DFT results

r2SCAN predicts that Sc5ZnGa3 [P63/mcm] has an energy above the ground-state hull of 32 meV/atom, an E_coh of 3.92 eV atom⁻¹, a DOS(EF) of 0.76 per eV per atom, a γ_bare of 16.11 mJ/(mol K²) and a D_calc of 4.68 g/cc.